{"formula": "ZrNF", "sg": "F-43m", "case": "+1% uniaxial strain along [001], other dimensions held", "xc": "PBE", "calculated lowest direct bandgap [eV]": 3.708}
{"formula": "rock-salt NaCl", "sg": "Fm3̄m", "xc": "LDA", "CBM effective mass [m_e]": 0.38}